Computed values

Ca₃Fe₄Si₄ [I4̄3m] by r2SCAN -> electric field gradient Vzz at Ca -5.45 ×10²¹ V/m², asymmetry parameter of the electric field gradient at Ca 0.00, magnitude of e²qQ/h at the Ca site 5.38 MHz, highest NQR transition frequency for Ca 1.15 MHz, electric field gradient Vzz at Fe -4.69 ×10²¹ V/m², asymmetry parameter of the electric field gradient at Fe 0.00
KCdGeAs₂ [P1̄] by r²SCAN+rVV10 -> bulk modulus B0 29 GPa
Sc₂Au₄ZnAl [R3̄m] by r2SCAN -> E_form -0.69 eV/atom
Mg2Hg3ZnS6 [P3m1], at 2 GPa by r2SCAN -> volume per atom 23.1 Å3/atom
Bi(0001) on Ta2O5(110) (B-type pentoxide structure) by r²SCAN+rVV10 -> equilibrium interface separation deq 2.31 angstrom
GeSi [Pmma] by r2SCAN -> shear modulus of elasticity 62.8 GPa, E-modulus 151 GPa, Poisson's ratio ν 0.20, mass density 3.91 g/cc, bulk modulus 84.4 GPa, universal anisotropic index 0.26
Sc₃Cu₄Ge₂Si₂ [Immm] by r2SCAN -> CIELAB lightness L* 77, colour parameter a* -1, CIELAB b* 2, chroma in the CIE L*a*b* colour space 2
silicon monotelluride [Cmc2₁] by r²SCAN+rVV10 -> shear modulus of elasticity 19 GPa, E-modulus 46 GPa
potassium zirconium phosphate [R3̄c] by r²SCAN shifted to the HSE06 gap -> direct optical absorption onset E_onset at 1 μm⁻¹ 6.46 eV, computed onset–gap separation (E_onset − E_gap) 0.17 eV, direct optical absorption onset E_onset at 10 μm⁻¹ 6.60 eV, absorption coefficient at 589 nm from direct transitions 0.00 per μm, ideal solar cell efficiency for a 0.5 μm thick absorber with direct absorption only 0.0 %
Ni2AuSn2 [P3m1], at 3 GPa by HSE06 (remark: without LO-TO splitting) -> top zone-centre optical mode 248 cm⁻¹
CdZn3S4 [P-43m], at 600 K by r2SCAN -> frequency at 50% cumulative lattice thermal conductivity 40 cm⁻¹, frequency at 90% cumulative lattice thermal conductivity 97 cm⁻¹
Cs₄PuCl₇ [C2/m] by r²SCAN+rVV10 shifted to the HSE06 gap -> static refractive index n(0) 1.56, optical dielectric constant 2.44, real refractive index (589 nm) 1.58, long-wavelength refractive-index anisotropy 0.013, double refraction for 589 nm light 0.014, Abbe coefficient 55
Co₄PtNiAl₂ [C2/m] by HSE12 -> average DOS within approximately ±0.4 eV of the Fermi level 0.229 states/eV per atom, spin polarization near EF 2.13 %, maximum atom-resolved spin moment 2.222 Bohr magnetons
In₄GaAs₅ [I4̄] by PET-MAD-S 1.6 (machine-learned potential) -> bulk modulus B0 56 GPa
palladium diselenide [P2₁/c], Br on the Se site by r²SCAN+rVV10 with HSE06 band edges (remark: further charges may be stable) -> (0/-1) CTL above the VBM 0.75 eV, (0/-1) CTL below the CBM 0.29 eV
ζ-vanadia [C2/m], at 300 K by r2SCAN -> lattice thermal conductivity 4.9 W/(m·K), lattice thermal conductivity κl in the absence of isotopic disorder 4.9 W/(m·K), κph with boundary scattering for 100 nm grains 3.5 W/(m·K), thermal diffusivity of the lattice 2.1 mm²/s, CV 2.38 MJ/(m³ K), heat-capacity-weighted mean anharmonic linewidth relative to frequency (%) 2.6; vs measured: V2O5 (Pmmn): thermal conductivity 4.4 W/(m K) (298 K)
TiMo2Nb3C3 [R3] by PBEsol -> lowest ω_opt(Γ) (< 0 if imaginary) 172.4 cm⁻¹, phonon contribution to the basal-plane electrical resistivity at 300 K 35.01 μΩ cm, c-axis resistivity due to electron-phonon scattering at 300 K 34.81 μΩ cm, electron-phonon interaction constant lambda 0.336, electronic mean free path at T = 300 K 5.771 nm
alpha-aluminum trifluoride, interstitial Fe, in the growth that favours it most by r²SCAN with HSE06 band edges -> energy of formation for net charge +3 with the electron chemical potential at the VBM -9.58 eV, energy of formation for net charge +2 with the electron chemical potential at the VBM -7.66 eV, energy of formation for net charge +1 with the electron chemical potential at the VBM -1.69 eV, energy of formation for net charge 0 with the electron chemical potential at the VBM 7.60 eV, energy of formation for net charge -1 with the electron chemical potential at the VBM 16.40 eV, energy of formation for net charge -2 with the electron chemical potential at the VBM 27.09 eV
SrCa(CO₃)₂ [Pmc2₁], vacant Sr site, in the growth that favours it most by r²SCAN with HSE06 band edges (remark: further charges may be stable) -> energy of defect formation with the Fermi level at the gap centre -0.16 eV
KAuCO3 [Ibca] by r2SCAN -> per-atom electron population of the occupied O(2p) states 4.8, barycentre of the filled part of the O 2p band referenced to the valence band edge Ev -5.11 eV
TaNb [Cmmm] by r2SCAN -> ε2 at 3 eV excluding the intraband (Drude) term 19, ε2 at 5 eV excluding the intraband (Drude) term 20
ZnAlAsSe [R3m], mobile electrons by HSE06 + SOC -> Seebeck coefficient S at T = 600 K and doping concentration 1e+18 cm⁻³ -343 μV K⁻¹, Seebeck coefficient S at T = 600 K and doping concentration 1e+19 cm⁻³ -167 μV K⁻¹, Seebeck coefficient S at T = 600 K and doping concentration 1e+20 cm⁻³ -106 μV K⁻¹
full-Heusler Ni₂TiIn by AM05 -> magnetization M 0.00 μB/atom
HfNiAuSi2 [I-4m2] by PBEsol -> average DOS within approximately ±0.4 eV of the Fermi level 0.355 states/eV per atom, single-crystal elastic constant C11 174.2 GPa, single-crystal elastic constant C12 181.4 GPa, single-crystal elastic constant C13 151.5 GPa, single-crystal elastic constant C33 275.4 GPa, single-crystal elastic constant C44 59.95 GPa